formula & symmetry & functional & remark & result \\
\hline
Fe8Al & I4/mmm & r²SCAN & - & magnetic moment per formula unit 20.6 μB \\
Ge1 Ir1 Ta1 & I4mm, tetragonal & GGA-PBE & - & total spin moment 0.00 μB per formula unit \\
F6 Rb1 Sb1 & R-3, rhombohedral & r2SCAN+rVV10 & - & net magnetic moment 0.00 μB per formula unit \\
Co1 Cu1 Fe2 & P2/m, monoclinic & GGA-PBE & another spin order may be lower & M_tot 6.70 μB per formula unit \\
Ca1 Cu2 Li1 Sb2 & P-3m1, trigonal & r²SCAN & - & magnetic moment per formula unit 0.00 μB \\
CuF & I4/mmm & WC & - & magnetic moment per formula unit 0.00 μB \\
Ag1 Mg1 & Pm-3m, cubic & DFT-LDA & - & magnetic moment 0.00 μB per formula unit \\
As1 Fe3 & Pm-3m, cubic & WC & - & M_tot 6.24 μB per formula unit \\
Ca1 Pr2 Y1 Zn2 & P4mm, tetragonal & r²SCAN & 4f moments left out & net magnetic moment 0.00 μB per formula unit \\
Ir1 Ni5 & Amm2, orthorhombic & MS-PBEl & - & magnetic moment 3.96 μB per formula unit \\
Ba2 Mo1 O4 & I4/mmm, tetragonal & r²SCAN & - & magnetic moment 0.00 μB/formula unit \\
Fe2 Ga1 N1 & P21, monoclinic & GGA-PBE & another spin order may be lower & magnetic moment per formula unit 1.91 μB \\
CeTe3O8 & Ia-3 & r²SCAN & - & M_tot 0.00 μB per formula unit \\
C6 Fe1 K2 Mn1 N6 & Fm-3m, cubic & GGA-PBEsol & another spin order may be lower & magnetic moment 1.00 μB/formula unit \\
Zr2Co5AlB2 & P4/mbm & r²SCAN & - & total magnetic moment per formula unit 1.62 μB \\
MnCo3NiAl4 & Cmmm & r²SCAN & - & total spin moment 0.00 μB/formula unit \\